amorphous La2O3-doped SiO2 (2.6 mol% La2O3) by r2SCAN+rVV10 (remark: a learned potential made the glass; the cells have voids) -> Cahill-Pohl minimum thermal conductivity at 300 K 0.96 W/m·K, high-temperature k_min from the Cahill model 1.1 W/m·K, speed of sound (longitudinal) 5.46 km s⁻¹, transverse speed of sound 3.29 km s⁻¹
amorphous Sn0.71Ga0.15In0.14O1.86 by r2SCAN+rVV10 (remark: a learned potential made the glass) -> Cahill-Pohl minimum thermal conductivity at 300 K 0.98 W/m·K, high-temperature k_min from the Cahill model 1.1 W/m·K, speed of sound (longitudinal) 5.31 km s⁻¹, transverse speed of sound 2.74 km s⁻¹
amorphous Si0.49Al0.34Mg0.17O1.66 by r2SCAN+rVV10 (remark: a learned potential made the glass) -> Cahill-Pohl minimum thermal conductivity at 300 K 1.2 W/m·K, high-temperature k_min from the Cahill model 1.5 W/m·K, speed of sound (longitudinal) 6.70 km s⁻¹, transverse speed of sound 3.80 km s⁻¹
amorphous Ta0.54Ti0.36Hf0.1O2.27 by r2SCAN+rVV10 (remark: a learned potential made the glass) -> Cahill-Pohl minimum thermal conductivity at 300 K 0.84 W/m·K, high-temperature k_min from the Cahill model 0.92 W/m·K, speed of sound (longitudinal) 4.37 km s⁻¹, transverse speed of sound 2.33 km s⁻¹
amorphous Sn0.4In0.28Al0.25Ga0.07O1.7 by r2SCAN+rVV10 (remark: a learned potential made the glass) -> Cahill-Pohl minimum thermal conductivity at 300 K 1.0 W/m·K, high-temperature k_min from the Cahill model 1.2 W/m·K, speed of sound (longitudinal) 5.67 km s⁻¹, transverse speed of sound 2.94 km s⁻¹
amorphous Ge41As20Sb8Te31 by r2SCAN+rVV10 (remark: a learned potential made the glass; its conductivities tend to be high) -> Cahill-Pohl minimum thermal conductivity at 300 K 0.35 W/m·K, high-temperature k_min from the Cahill model 0.36 W/m·K, speed of sound (longitudinal) 2.84 km s⁻¹, transverse speed of sound 1.59 km s⁻¹
amorphous Nb0.67La0.33O2.17 by r2SCAN+rVV10 (remark: a learned potential made the glass) -> Cahill-Pohl minimum thermal conductivity at 300 K 0.80 W/m·K, high-temperature k_min from the Cahill model 0.87 W/m·K, speed of sound (longitudinal) 4.58 km s⁻¹, transverse speed of sound 2.32 km s⁻¹
amorphous Hf54Nb24Zr22 oxide by r2SCAN+rVV10 (remark: a learned potential made the glass) -> Cahill-Pohl minimum thermal conductivity at 300 K 0.92 W/m·K, high-temperature k_min from the Cahill model 1.0 W/m·K, speed of sound (longitudinal) 4.88 km s⁻¹, transverse speed of sound 2.53 km s⁻¹
amorphous Ge50Si14Se36 by r2SCAN+rVV10 (remark: a learned potential made the glass; its conductivities tend to be high) -> Cahill-Pohl minimum thermal conductivity at 300 K 0.47 W/m·K, high-temperature k_min from the Cahill model 0.49 W/m·K, speed of sound (longitudinal) 3.56 km s⁻¹, transverse speed of sound 2.03 km s⁻¹
amorphous Ga0.52Si0.28W0.2O1.94 by r2SCAN+rVV10 (remark: a learned potential made the glass; the cells have voids) -> Cahill-Pohl minimum thermal conductivity at 300 K 0.72 W/m·K, high-temperature k_min from the Cahill model 0.77 W/m·K, speed of sound (longitudinal) 3.88 km s⁻¹, transverse speed of sound 2.22 km s⁻¹
amorphous Ge0.1Sb0.23Se0.67 by r2SCAN+rVV10 (remark: a learned potential made the glass; its conductivities tend to be high) -> Cahill-Pohl minimum thermal conductivity at 300 K 0.26 W/m·K, high-temperature k_min from the Cahill model 0.26 W/m·K, speed of sound (longitudinal) 2.23 km s⁻¹, transverse speed of sound 1.20 km s⁻¹
amorphous Al49Si28Hf23 oxide by r2SCAN+rVV10 (remark: a learned potential made the glass) -> Cahill-Pohl minimum thermal conductivity at 300 K 1.1 W/m·K, high-temperature k_min from the Cahill model 1.3 W/m·K, speed of sound (longitudinal) 5.83 km s⁻¹, transverse speed of sound 3.28 km s⁻¹
amorphous Ta0.48Hf0.26La0.15Nb0.11O2.22 by r2SCAN+rVV10 (remark: a learned potential made the glass) -> Cahill-Pohl minimum thermal conductivity at 300 K 0.79 W/m·K, high-temperature k_min from the Cahill model 0.85 W/m·K, speed of sound (longitudinal) 4.20 km s⁻¹, transverse speed of sound 2.26 km s⁻¹
amorphous Ge0.3Si0.12As0.28Se0.3 by r2SCAN+rVV10 (remark: a learned potential made the glass; its conductivities tend to be high) -> Cahill-Pohl minimum thermal conductivity at 300 K 0.41 W/m·K, high-temperature k_min from the Cahill model 0.42 W/m·K, speed of sound (longitudinal) 3.08 km s⁻¹, transverse speed of sound 1.74 km s⁻¹
amorphous silicon barium boron lanthanum oxynitride (Ba/(Si+Ba+B+La) = 0.06, B/(Si+Ba+B+La) = 0.05, La/(Si+Ba+B+La) = 0.05, N/(N+O) = 0.22) by r2SCAN+rVV10 (remark: a learned potential made the glass) -> Cahill-Pohl minimum thermal conductivity at 300 K 1.0 W/m·K, high-temperature k_min from the Cahill model 1.2 W/m·K, speed of sound (longitudinal) 5.84 km s⁻¹, transverse speed of sound 3.34 km s⁻¹
amorphous Ge0.16S0.84 by r2SCAN+rVV10 (remark: a learned potential made the glass; its conductivities tend to be high) -> Cahill-Pohl minimum thermal conductivity at 300 K 0.30 W/m·K, high-temperature k_min from the Cahill model 0.30 W/m·K, speed of sound (longitudinal) 2.42 km s⁻¹, transverse speed of sound 1.26 km s⁻¹
amorphous Ge0.14Sb0.22Se0.64 by r2SCAN+rVV10 (remark: a learned potential made the glass; its conductivities tend to be high) -> Cahill-Pohl minimum thermal conductivity at 300 K 0.25 W/m·K, high-temperature k_min from the Cahill model 0.25 W/m·K, speed of sound (longitudinal) 2.15 km s⁻¹, transverse speed of sound 1.15 km s⁻¹
amorphous Si0.41Mg0.31Al0.28O1.55 by r2SCAN+rVV10 (remark: a learned potential made the glass) -> Cahill-Pohl minimum thermal conductivity at 300 K 1.2 W/m·K, high-temperature k_min from the Cahill model 1.5 W/m·K, speed of sound (longitudinal) 6.81 km s⁻¹, transverse speed of sound 3.83 km s⁻¹
amorphous Ge–Se–S (30 at.% Ge, 30 at.% Se and 40 at.% S) by r2SCAN+rVV10 (remark: a learned potential made the glass; its conductivities tend to be high) -> Cahill-Pohl minimum thermal conductivity at 300 K 0.30 W/m·K, high-temperature k_min from the Cahill model 0.30 W/m·K, speed of sound (longitudinal) 2.42 km s⁻¹, transverse speed of sound 1.36 km s⁻¹
amorphous Ge0.24Sb0.19Se0.44S0.13 by r2SCAN+rVV10 (remark: a learned potential made the glass; its conductivities tend to be high) -> Cahill-Pohl minimum thermal conductivity at 300 K 0.30 W/m·K, high-temperature k_min from the Cahill model 0.31 W/m·K, speed of sound (longitudinal) 2.46 km s⁻¹, transverse speed of sound 1.36 km s⁻¹